Calculated properties

Within r2SCAN+U+rVV10, a (100)-oriented surface of orthorhombic Cs2MnBr4 (cesium manganese bromide) (Pnma, orthorhombic) (Cs-terminated, with Br and Cs beneath) is found to have an outer atoms move out from slab middle (Cs) of -0.08 Å.

Within GW (G0W0 from r2SCAN), sulvanite Cu3NbSe4 (P-43m, cubic) is found to have a quasiparticle weight at valence top of 0.72 and a quasiparticle weight at conduction bottom of 0.74.

The Ni_{Mg} defect in rhombohedral La2MgNiO6 (lanthanum magnesium nickel oxide) (R-3, rhombohedral) (defect formation energy minimized over growth conditions) was studied in r2SCAN with HSE06 band edges, where its formation energy with Fermi level in mid gap equals 0.09 eV.

Si on P's site in BaSi7P10 (P1) (site 1a at 0.92 0.64 0.17) was studied in HSE06, where its transition level above valence band (+1/-1) equals 0.94 eV and its transition level below conduction band (+1/-1) equals 0.44 eV.

Within r2SCAN, In4GaBi (P4/mmm) is found to have a states at the Fermi level of 0.44 per eV per atom.

Within r2SCAN with HSE06 band edges, As on Ge's site in Ge(SO3)2 (P21/c) is found to have a transition level above valence band (+1/-1) of 2.84 eV and a transition level below conduction band (+1/-1) of 2.23 eV.

Within r2SCAN+U+rVV10, monoclinic RbTl2MoBr8 (rubidium thallium molybdenum bromide) (P2/m, monoclinic) is found to have a largest spin moment within a sphere of 2.15 μB.

Within r2SCAN, L12 HfIr3 is found to have a nearest neighbours (Hf–Ir) of 2.79 Å.

Within r2SCAN+rVV10, trigonal InTiS2 (indium titanium sulfide) (P3m1, trigonal) is found to have an interband ε2 (3 eV) of 5.1 and an interband ε2 (5 eV) of 8.7.

Within G0W0 with spin-orbit coupling, hexagonal Ba3MgNb2O9 (barium magnesium niobium oxide) (P6_3/mmc, hexagonal) is found to have a calculated band gap of 5.14 eV.

orthorhombic Ca3Zn intermetallic (Cmcm, orthorhombic) was studied in r2SCAN, where its net magnetic moment equals 0.07 μB per atom.

orthorhombic In3GaP3As (Amm2, orthorhombic) was studied in MACE-MPA-0 (machine-learned potential), where its lowest optical phonon at the zone centre (negative if imaginary) equals 53.02 cm⁻¹.

Within HSE06, monoclinic GdSbBr6 (C2, monoclinic) is found to have a calculated layer band gap of 4.10 eV.

hexagonal Mg5Zn3 intermetallic (P6_3/mcm, hexagonal) was studied in r2SCAN, where its electrons per atom (filled shells, Zn 3d) equals 10 and its band centre from the Fermi level (filled shells, Zn 3d) equals -7.67 eV.

monoclinic TiSe3 (titanium selenide) (P2_1/m, monoclinic) was studied in r2SCAN+rVV10, where its net magnetic moment equals 0.00 μB per atom.

hexagonal Mg6RuTe2 (magnesium ruthenium telluride) (P-62m, hexagonal) was studied in r2SCAN, where its volume equals 22.6 Å³ per atom.

Within CHGNet 0.3.0 (machine-learned potential), ZnO (F-43m) (-2.4% uniaxial strain along [110]) is found to have a lowest optical phonon at the zone centre (negative if imaginary) of 329.6 cm⁻¹.

tetragonal Ti2WAl intermetallic (P4/mmm, tetragonal) was studied in PBEsol, where its density of states within about 0.2 eV of the Fermi level equals 0.604 states/eV per atom, its mean Fermi velocity equals 3.883 10⁵ m/s, its shear modulus (Hill average) equals 79.56 GPa, its Young's modulus (Hill average) equals 203.5 GPa, its elastic constant C11 equals 254.4 GPa and its elastic constant C12 equals 115.9 GPa.

orthorhombic BaSr2CdO4 (barium strontium cadmium oxide) (Cmcm, orthorhombic) was studied in r2SCAN with spin–orbit coupling, where its valence spin splitting equals 0.00 meV, its valence spin splitting coefficient α equals 0.00 eV Å, its conduction spin splitting equals 0.00 meV and its conduction spin splitting coefficient α equals 0.00 eV Å.

A (021)-oriented surface of mullite-type Al5O6(BO3) was studied in r2SCAN+rVV10 (remark: may be polar), where its surface energy equals 1.57 J/m².

Within r2SCAN with spin–orbit coupling, mobile electrons in triclinic Li4As2O7 (P-1, triclinic) is found to have a Seebeck coefficient at 600 K (doping 1e+18 per cm³) of -522 μV/K, a Seebeck coefficient at 600 K (doping 1e+19 per cm³) of -326 μV/K, a Seebeck coefficient at 600 K (doping 1e+20 per cm³) of -146 μV/K and a Seebeck coefficient at 600 K (doping 1e+21 per cm³) of -38 μV/K.

YO (R-3m) was studied in r2SCAN, where its product of λ and the phonons' mean square energy in r2SCAN, with any correction for spin-orbit coupling equals 92 meV² and its logarithmic mean energy of the phonons that couple in r2SCAN, with any correction for spin-orbit coupling equals 16.2 meV.

LiVO2 (C2/m) (temperature: 300) was studied in Boltzmann equation in the hybrid HSE06, where its mean width of the phonons, as a share of their frequency, at 300 K by the Boltzmann equation in HSE06 equals 3.02 % and its share of the lattice thermal conductivity that is tunnelling between modes at 300 K by the Boltzmann equation in HSE06 equals 3.46 %.

K3Ag2FeCl9 (C2/m) was studied in HSE06, where its calculated gap of one spin equals 1.82 eV.